* V12GaGe3 (Pmmm): DFT-r2SCAN resistivity–mean free path product along the worst axis 11.8 ×10⁻¹⁶ Ω m², current spin polarisation P -13 %
* triclinic EuMoON2 (P1): DFT-r2SCAN resistivity–mean free path product along the worst axis 106 ×10⁻¹⁶ Ω m², current spin polarisation P -64 %
* orthorhombic CaNi2Si3 (Cmcm): DFT-r2SCAN resistivity–mean free path product along the worst axis 50.2 ×10⁻¹⁶ Ω m²
* Y4ZnGa3 (Pmm2): DFT-r2SCAN resistivity–mean free path product along the worst axis 40.0 ×10⁻¹⁶ Ω m², current spin polarisation P 25 %